When Zn4BeS5 (space group I-4m2) is calculated with BSE on r²SCAN, the Be K-edge XLD is 14.48 Mb and the redshift of the first beryllium K-edge peak from the conduction band onset by the Bethe-Salpeter equation is 0.3 eV.